Calculated properties

r2SCAN+D3(BJ) gives Al3 B3 Ga2 N8 (P-6m2) a m_e* of 0.83 m₀.
r2SCAN+rVV10 gives Ho1 Na2 Pu1 Te4 (P2/m) a separation of the two highest valence bands in the VBM spin channel of 0.13 eV.
HSE06 + spin-orbit coupling predicts that As2 Ca1 Cd2 (P-3m1) has a thermopower S (undoped, a direction, 600 K) of -569 uV/K, a thermopower S (undoped, a direction, 900 K) of -395 uV/K, a S_c (undoped, 600 K) of -225 uV/K and a S_c (undoped, 900 K) of -35 uV/K.
r2SCAN+rVV10 predicts that lanthanum(III) iodide (LaI3) (Cmcm) (at 300 K) has a lattice thermal conductivity κ_L in the a direction of 2.0 W/(m K), a κ_ph ∥ b of 0.49 W/(m K) and a c-axis lattice thermal conductivity of 1.6 W/(m K).